DFT results

According to DFT-r2SCAN, the (11-24) surface of hexagonal chromium arsenide (CrAs) in No. 194 has a surface energy of 1.3 J/m². According to DFT (LDA), the (11-20) surface of CaScCu2Ge2 in P-3m1 (8.4 Å film) (remark: doubtful: it includes the strain energy of another functional's geometry) has a surface energy of 1.5 J/m². According to DFT-r2SCAN, the (101) surface of tetragonal barium iron arsenide (BaFe₂As₂) in No. 139 (terminated by a half-occupied layer of Ba over Fe) has a surface energy of 0.9 J/m². According to r²SCAN+U+rVV10, the (131) surface of orthorhombic calcium iron oxide (CaFe₂O₄) in No. 63 has a surface energy of 1.3 J/m². At the DFT-PBEsol level, the (110) surface of Pd4AuSn in C2/m (7.1 Å film) shows a surface energy of 1.7 J/m². According to HSE12s, the (100) surface of tetragonal Fe₂Na₂OSe₂ in No. 139 (film 10.0 angstroms in thickness) (remark: doubtful: it includes the strain energy of another functional's geometry) has a surface energy of 0.8 J/m². At the DFT (LDA) level, the (11-20) surface of Ga2NAs in R3m (3.6 Å film) (remark: doubtful: it includes the strain energy of another functional's geometry) shows a surface energy of 0.4 J/m². At the r²SCAN+rVV10 level, the (10-11) surface of rhombohedral cesium lanthanum oxide (CsLaO₂) in No. 166 shows a surface energy of 0.7 J/m². At the DFT-r2SCAN level, the (101) surface of tetragonal lithium barium nitride (LiBaN) in No. 131 shows a surface energy of 0.5 J/m². According to AM05, the (100) surface of orthorhombic Fe₂LaPN in No. 63 (film 5.6 angstroms in thickness) (remark: doubtful: it includes the strain energy of another functional's geometry) has a surface energy of 2.1 J/m². According to DFT-r2SCAN, the (001) surface of Ta5Sb4 in I4/m (7.0 Å film) has a surface energy of 1.8 J/m². According to DFT-r2SCAN, the (001) surface of orthorhombic Mg₂HfIr₃ intermetallic in No. 65 has a surface energy of 2.1 J/m². According to DFT-r2SCAN, the (21-31) surface of hexagonal Ni₆Si₂B in No. 189 (spin-restricted) has a surface energy of 2.3 J/m². According to DFT-r2SCAN, the (010) surface of monoclinic Ba₃NF₃ in No. 11 (film 10.0 angstroms in thickness) has a surface energy of 0.6 J/m². According to DFT-r2SCAN, the (111) surface of CsCl-type HgLa (terminated by a half-occupied layer of Hg over La) has a surface energy of 0.9 J/m². According to r²SCAN+rVV10, the (010) surface of Gd2Os in Pnma has a surface energy of 1.2 J/m².